Simulation summary

We ran rev-vdW-DF2 on orthorhombic MoO$_3$ (space group Cmcm, no. 63) and found that its unit cell volume is 203.6 Å³ and its number of atoms in the cell is 16. We ran r2SCAN+rVV10+SOC on tetragonal GaZr$_2$Mg$_2$ (space group I4/mmm, no. 139) and found that its unit cell volume is 208.0 Å³, its number of atoms in the cell is 10 and its volume per atom is 20.80 Å³. When SrCu4Sn (space group F-43m) is calculated with r²SCAN, the volume of the unit cell is 398.9 Å³ and the number of formula units Z is 4. When hexagonal Al$_3$BC (space group P6$_3$mc, no. 186) is calculated with r²SCAN, the unit cell volume is 242.8 Å³ and the number of formula units Z is 4. When monoclinic GeSiO$_4$ (space group Pc, no. 7) is calculated with SevenNet-0 (machine-learned potential), the cell volume is 193.2 Å³, the number of formula units Z is 2 and the volume per atom is 16.10 Å³. We ran PET-OMAD-S (machine-learned potential) on monoclinic V$_2$MgS$_4$O$_2$ (space group Cm, no. 8) and found that its cell volume (18 atoms) is 337.8 Å³. When orthorhombic W$_4$Nb (space group Fmmm, no. 69) is calculated with PBEsol, the cell volume is 320.1 Å³, the number of atoms in the cell is 20 and the volume per atom is 16.01 Å³. When tetragonal Na$_4$SSe (space group P4/mmm, no. 123) is calculated with r²SCAN, the conventional cell volume (6 atoms) is 146.0 Å³. When cubic MgPb$_2$TeO$_6$ (space group Fm$\bar{3}$m, no. 225) is calculated with r²SCAN, the unit cell volume (40 atoms) is 509.2 Å³ and the volume per atom is 12.73 Å³. When In6Te2Se3S (space group Cm) is calculated with SevenNet-l3i5+D3(BJ) (machine-learned potential), the unit-cell volume is 646.2 Å³, the number of atoms in the cell is 24 and the volume per atom is 26.93 Å³. We ran HSE06+D3(BJ) on monoclinic USb$_2$O$_6$ (space group C2/m, no. 12) and found that its volume of the conventional unit cell (Z = 2) is 261.2 Å³ and its volume per atom is 14.51 Å³. When orthorhombic PtGe$_2$Te$_3$ (space group Immm, no. 71) is calculated with PET-OMat-S (machine-learned potential), the unit cell volume is 298.1 Å³ and the number of atoms in the cell is 12.